Compound & Symmetry & Functional & Electric field gradient V$_{zz}$ at Ni [×10²¹ V/m²] & Asymmetry parameter η of the Ni EFG tensor & Magnitude of the Ni quadrupole coupling constant [MHz] & max. NQR freq. (Ni) [MHz] & Electric field gradient V$_{zz}$ at Nb [×10²¹ V/m²] & Asymmetry parameter η of the Nb EFG tensor \\
\hline
Nb$_2$NiS$_5$ & Cmcm, orthorhombic & r2SCAN+rVV10 & 3.23 & 0.69 & 12.7 & 6.81 & 2.73 & 0.94 \\